Calculated properties

Q: What does PBEsol give for CaMgSi (space group P6$_{3}$mc, No. 186)?
A: The DOS within ~0.2 eV of E$_{F}$ is 0.107 states/eV per atom, the Voigt–Reuss–Hill shear modulus is 39.54 GPa, the E$_{VRH}$ is 93.28 GPa, the C$_{11}$ is 114.9 GPa, the C$_{12}$ is 37.35 GPa and the C$_{13}$ is 23.53 GPa.

Task: estimate the r²SCAN result for Ag$_{6}$Cu (space group R-3, No. 148).
Answer: DOS within ~0.2 eV of E$_{F}$ 0.255 states/eV per atom, Voigt–Reuss–Hill shear modulus 28.02 GPa, E$_{VRH}$ 77.42 GPa, C$_{11}$ 157.5 GPa, C$_{12}$ 88.35 GPa and C$_{13}$ 79.32 GPa

Task: estimate the PBEsol+SOC result for Co3N (space group P6322) (spins alternating (0001) planes).
Answer: DOS within ~0.2 eV of E$_{F}$ 1.421 states/eV per atom, highest spin magnetic moment among all atomic sites 0.873 μ_B and largest orbital moment magnitude on any atom 0.038 μ_B

Task: estimate the LDA result for ScTi$_{2}$Si$_{2}$ (space group P4/mbm, No. 127).
Answer: DOS within ~0.2 eV of E$_{F}$ 1.000 states/eV per atom

Task: estimate the rSCAN result for HfNbN (space group P4/nmm, No. 129).
Answer: DOS within ~0.2 eV of E$_{F}$ 0.460 states/eV per atom

Task: estimate the HSE12 result for a thin film exposing the (001) face of CuSn$_{2}$ (approximately 12 Å thick, with Al on the outermost Sn sites) (remark: doubtful).
Answer: DOS within ~0.2 eV of E$_{F}$ 0.390 states/eV per atom

Q: What does HSE06 give for CrFeIr2 (space group Pmmm) (+2% biaxial strain in the (001) plane)?
A: The DOS within ~0.2 eV of E$_{F}$ is 0.440 states/eV per atom and the spin polarization around the Fermi energy is -26.23 %.

Q: What does MGGAC give for NbIrGa$_{5}$ (space group P4/mmm, No. 123)?
A: The DOS within ~0.2 eV of E$_{F}$ is 0.461 states/eV per atom.

Task: estimate the HSE06 result for Rh$_{2}$PtIn (100) (space group I4/mmm, No. 139) (8.0-Å-thick slab).
Answer: DOS within ~0.2 eV of E$_{F}$ 0.648 states/eV per atom

Q: What does r2SCAN+SOC give for LaScNi$_{2}$Sn$_{2}$ (space group P-3m1, No. 164) (at 1 gigapascals)?
A: The DOS within ~0.2 eV of E$_{F}$ is 0.422 states/eV per atom.

Q: What does AM05 give for LaRu2BGe2 (space group P4/mmm) (remark: doubtful: the average over energy may be far from the value at the Fermi level itself, and can even change the other way)?
A: The DOS within ~0.2 eV of E$_{F}$ is 0.484 states/eV per atom.

Task: estimate the HSE06 result for WIr (space group P4/mmm).
Answer: DOS within ~0.2 eV of E$_{F}$ 0.298 states/eV per atom and average v$_{F}$ 10.92 10⁵ m/s

Task: estimate the r²SCAN result for LaNi$_{3}$Cu$_{2}$ (space group P6/mmm, No. 191) (+1.2% equibiaxial strain in (0001)).
Answer: DOS within ~0.2 eV of E$_{F}$ 0.551 states/eV per atom, strain energy E$_{s}$ 3.019 meV/atom and average in-plane normal stress (+ tensile, − compressive) 2.808 GPa

Q: What does rSCAN give for HfRu$_{2}$Cu (space group P4/mmm, No. 123)?
A: The DOS within ~0.2 eV of E$_{F}$ is 1.073 states/eV per atom and the average v$_{F}$ is 3.513 10⁵ m/s.

Task: estimate the HSE06 result for the (110) surface of CaYAuAg (space group F-43m) (10.1 Å film).
Answer: DOS within ~0.2 eV of E$_{F}$ 0.566 states/eV per atom

Task: estimate the r²SCAN result for Hf$_{2}$TiRu (space group P4/mmm, No. 123) (+0.75% equibiaxial strain in (001)).
Answer: DOS within ~0.2 eV of E$_{F}$ 1.218 states/eV per atom, average v$_{F}$ 2.983 10⁵ m/s, strain energy E$_{s}$ 1.587 meV/atom and average in-plane normal stress (+ tensile, − compressive) 1.948 GPa

Q: What does optB88-vdW give for AlGe (space group Cmc2$_{1}$, No. 36)?
A: The DOS within ~0.2 eV of E$_{F}$ is 0.163 states/eV per atom and the average v$_{F}$ is 10.26 10⁵ m/s.

Task: estimate the HISS result for WPdNi$_{2}$Ge$_{2}$ (space group P4mm, No. 99).
Answer: DOS within ~0.2 eV of E$_{F}$ 0.375 states/eV per atom

Task: estimate the LDA result for Mo2GaC (space group P-6m2).
Answer: DOS within ~0.2 eV of E$_{F}$ 0.572 states/eV per atom and average v$_{F}$ 3.722 10⁵ m/s

Q: What does r²SCAN give for a (110) film of RhPt4 (about 9 Å thick ({210} on the underlying cubic axes), with Pd for the outermost Pt)?
A: The DOS within ~0.2 eV of E$_{F}$ is 1.657 states/eV per atom.

Q: What does r2SCAN+SOC give for VFe$_{3}$ (space group Pm-3m, No. 221) (uniaxially strained by +1% along [111]) (remark: doubtful)?
A: The DOS within ~0.2 eV of E$_{F}$ is 0.799 states/eV per atom, the highest spin magnetic moment among all atomic sites is 2.362 μ_B and the largest orbital moment magnitude on any atom is 0.062 μ_B.

Task: estimate the WC result for AlCoMoNi (space group Pmmm, No. 47).
Answer: DOS within ~0.2 eV of E$_{F}$ 1.180 states/eV per atom, average v$_{F}$ 2.431 10⁵ m/s, spin polarization around the Fermi energy 16.28 % and highest spin magnetic moment among all atomic sites 0.752 μ_B

Q: What does SCAN give for InB2 (space group P6/mmm)?
A: The DOS within ~0.2 eV of E$_{F}$ is 0.248 states/eV per atom and the average v$_{F}$ is 13.35 10⁵ m/s.

Task: estimate the vdW-DF-cx result for Si$_{2}$Sn (space group P4/nmm, No. 129).
Answer: DOS within ~0.2 eV of E$_{F}$ 0.313 states/eV per atom